Task: estimate the HSE06 result for KAlSnPbO6 (space group R3, rhombohedral).
Answer: energy of formation -1.69 eV/atom